crystal, space group, case, method, (001) out-of-plane strain [%]
La2BiO2, "I4/mmm, No. 139", (001) plane strained biaxially by +1.6%, r2SCAN, -1.238
Y2ZrIr3, "P4/mmm, No. 123", (001) plane strained biaxially by -1%, r2SCAN, 0.810
tetragonal YNbO4, "I4_1/a, No. 88", (001) plane strained biaxially by +1.6%, r2SCAN, -0.993
LaNiAs2, P4/nmm, +1% biaxial strain in the (001) plane, r2SCAN, -1.327
Ag8Ni, I4/mmm, -1.5% biaxial strain in the (001) plane, r2SCAN, 2.584